S2 Ta1 (C2/m) by r2SCAN+rVV10 -> volume of the conventional unit cell (Z = 6) 351.0 Å³
Mo2 O5 (Cmmm) by rev-vdW-DF2 -> volume of the conventional unit cell 183.9 Å³, number of formula units Z 2
Cr2 Ge1 O5 (Cmcm) by HSE06 -> volume of the conventional unit cell 341.1 Å³, number of formula units Z 4
Ag1 Cu1 Ir2 Ni12 (Cmmm) by PBEsol -> volume of the conventional unit cell 363.6 Å³, number of formula units Z 2
Al1 O4 P1 (I-4) by r²SCAN -> volume of the conventional unit cell 184.9 Å³, number of atoms in the cell 12
Sb2SiO5 (Cmc21) by MACE-MPA-0+D3(BJ) (machine-learned potential) -> volume of the conventional unit cell 437.4 Å³, number of atoms in the cell 32
Hf4Al2CN (P-3m1) by MS-PBEl -> volume of the conventional unit cell 128.3 Å³, number of atoms in the cell 8, volume per atom 16.04 Å³
Ca1 Fe1 H6 Mg1 (F-43m) by SevenNet-0 (machine-learned potential) -> volume of the conventional unit cell (36 atoms) 308.1 Å³, volume per atom 8.557 Å³
As1 Bi1 I10 O30 Rb4 (C2) by r2SCANh -> volume of the conventional unit cell (92 atoms) 1612 Å³
O1 Sc2 Se2 (C2/m) by r2SCAN+rVV10 -> volume of the conventional unit cell (Z = 16) 1498 Å³
Ba3Fe2InO9 (P-3m1) by r2SCAN+U -> volume of the conventional unit cell (15 atoms) 196.3 Å³
S1 Se2 Si2 Te1 (Cm) by r2SCAN+D3(BJ) -> volume of the conventional unit cell 354.6 Å³, number of formula units Z 2
C2 F6 Na2 O4 Sb2 (C2/c) by r²SCAN -> volume of the conventional unit cell 888.3 Å³, number of formula units Z 4
F8 Lu1 Sr1 Y1 (C2) by r²SCAN -> volume of the conventional unit cell (22 atoms) 285.4 Å³
Ga1 In1 Sb2 (P3m1) by r²SCAN -> volume of the conventional unit cell 128.1 Å³, number of atoms in the cell 4, volume per atom 32.03 Å³
Al1 As2 In7 P6 (C2) by PET-MAD-S 1.6+D3(BJ) (machine-learned potential) -> volume of the conventional unit cell 808.3 Å³, number of atoms in the cell 32, volume per atom 25.26 Å³
monoclinic Sm2O3 by MS2 -> volume of the conventional unit cell (30 atoms) 441.6 Å³
Al1 In1 Pd2 Pt2 Ti2 (P-4m2) by r²SCAN -> volume of the conventional unit cell 126.0 Å³, number of formula units Z 1
Sc2TeSe2 (R-3m) by HSE06+D3 -> volume of the conventional unit cell (hexagonal axes, Z = 3) 372.0 Å³
Ag1 Cl6 Ir1 K2 (P-3m1) by HSE06 -> volume of the conventional unit cell (Z = 1) 290.0 Å³
LaAlSeS (Pm) by PET-OMAD-S (machine-learned potential) -> volume of the conventional unit cell (4 atoms) 92.67 Å³
Ti2BiSb3 (Fmm2) by r²SCAN -> volume of the conventional unit cell (Z = 4) 536.2 Å³, volume per atom 22.34 Å³
Y2ScInN4 (Pmm2) by r²SCAN -> volume of the conventional unit cell (8 atoms) 107.1 Å³
BeZnSnSiAs4 (I-4) by r²SCAN -> volume of the conventional unit cell 351.4 Å³, number of atoms in the cell 16
alpha-Ga4GeO8 by PET-MAD-S 1.6 (machine-learned potential) -> volume of the conventional unit cell (26 atoms) 282.8 Å³
Mg1 Rb2 Sb2 Tl1 (Ibam) by r2SCAN+rVV10 -> volume of the conventional unit cell 857.0 Å³, number of atoms in the cell 24
Cd1 Mg2 Te6 Zn3 (P3m1) by r²SCAN -> volume of the conventional unit cell 376.0 Å³, number of atoms in the cell 12, volume per atom 31.33 Å³
Al2 As1 In1 Sb2 (I-4m2) by PW91 -> volume of the conventional unit cell 353.2 Å³, number of atoms in the cell 12
Co (Pm-3n) by PBEsol -> volume of the conventional unit cell 85.02 Å³, number of atoms in the cell 8, volume per atom 10.63 Å³
ScCu2Al (Fm-3m) by r²SCAN -> volume of the conventional unit cell (Z = 4) 233.6 Å³
As2 Mg2 P1 Sb1 Si2 (C2) by r²SCAN -> volume of the conventional unit cell 387.6 Å³, number of atoms in the cell 16
Al1 B1 Ga1 N3 (Imm2) by r²SCAN -> volume of the conventional unit cell 109.1 Å³, number of atoms in the cell 12